Simulation summary

According to HSE06, formic acid (CH₂O₂) [No. 33] has a calculated least direct gap of 7.10 eV and a calculated band gap with spin-orbit coupling of 6.93 eV. At the r2SCAN+rVV10 level, Cr2S2IBr [Pmm2] (at 600 K) shows a median speed (heat carriers along the worst direction) of 0.87 km/s and a median lifetime (heat carriers along the worst direction) of 12 ps. According to r2SCAN with spin–orbit coupling, holes in tetragonal sodium cadmium tin sulfide Na₂CdSnS₄ [No. 82] has a highest power factor over relaxation time (300 K) of 8.1 ×10¹⁰ W/(m K² s), a highest power factor over relaxation time (600 K) of 15 ×10¹⁰ W/(m K² s) and a highest power factor over relaxation time (900 K) of 19 ×10¹⁰ W/(m K² s). According to r2SCAN+rVV10, rhombohedral La₂SbTe [No. 166] has a volume of 34.4 Å³/atom. At the r2SCAN level, Ca2RhCuGa [Imm2] shows a formation energy of -0.49 eV/atom. At the r2SCAN level, monoclinic CuSO₄ [No. 15] shows an isochoric specific heat at 298 K of 0.605 J/(g K). At the r2SCAN level, Ta [Im-3m] shows a formation energy of 0.00 eV/atom. According to r2SCAN+rVV10, monoclinic Sr₂GeSe₂S₂ [No. 11] has a mean phonon frequency (Sr) of 101 cm-1, a mean phonon frequency (Ge) of 213 cm-1, a mean phonon frequency (Se) of 116 cm-1 and a mean phonon frequency (S) of 239 cm-1. At the r2SCAN level, hexagonal osmium boride Os₂B₃ [No. 194] shows a nearest neighbours (B–B) of 1.87 Å and a nearest neighbours (Os–B) of 2.20 Å. According to HSE06 with spin–orbit coupling, holes in triclinic SnP₂O₇ [No. 2] (remark: The holes are so heavy that they may hop rather than move in bands, which the calculation assumes) has a Seebeck coefficient at 300 K (doping 1e+18 per cm³) of 718 μV/K, a Seebeck coefficient at 300 K (doping 1e+19 per cm³) of 520 μV/K, a Seebeck coefficient at 300 K (doping 1e+20 per cm³) of 325 μV/K and a Seebeck coefficient at 300 K (doping 1e+21 per cm³) of 149 μV/K. According to optB86b-vdW, 3R-CaSi2 [R-3m] has a density of 2.40 g/cm³, an energy above competing phases of -14 meV/atom and a states at Fermi level of 0.24 per eV per atom. Experimentally, CaSi2 (C12, R-3m) has a density of 2.5 g/cm³. According to r2SCAN+rVV10, P63/mmc Cr2AlC(0001) on I41/amd Zr9S2(101) has a work of separation of 3.92 J/m², a shortest distance across of 2.47 Å and a contact potential of 1.32 eV. According to PBEsol, orthorhombic Zr₂TiGeO₈ [No. 21] has a lowest optical phonon at the zone centre (negative if imaginary) of 84.97 cm⁻¹, a mean lattice thermal conductivity at 300 K of 5.141 W/(m K) and a mean lattice thermal conductivity at 300 K with a single isotope of each element of 5.157 W/(m K). At the r2SCAN level, tetragonal La₂Rh₄AsP₃ [No. 115] shows a shear modulus of 58.5 GPa, a Young's modulus of 155 GPa, a Poisson ratio of 0.33, a density of 8.19 g/cm³, a hydrostatic bulk modulus of 146 GPa and a universal anisotropy index of 0.54. At the r2SCAN shifted to the HSE06 gap level, monoclinic Ac₂Ta₂O₇Cl₂ [No. 12] shows a refractive index at 589 nm (at 3° from c) of 2.07, a refractive index at 589 nm (nearly perpendicular to the bc plane) of 2.08 and a refractive index at 589 nm (along b) of 2.11. At the r2SCAN with spin–orbit coupling level, electrons in hexagonal intermetallic SrGaSn [No. 194] (remark: The undoped crystal's own electrons and holes change the coefficient by 10 μV/K or more up to 10²¹ per cm³ at 300 K, up to 10²¹ at 600 K and up to 10²¹ at 900 K, and the second set's often at heavier doping and lower temperature too. Those values hang on the overlap, and on giving electrons and holes the same relaxation time. r2SCAN can close a real gap. HSE06 gives these bands no gap) shows a Seebeck coefficient at 300 K (doping 1e+18 per cm³) of -10 μV/K, a Seebeck coefficient at 300 K (doping 1e+19 per cm³) of -10 μV/K, a Seebeck coefficient at 300 K (doping 1e+20 per cm³) of -11 μV/K and a Seebeck coefficient at 300 K (doping 1e+21 per cm³) of -17 μV/K.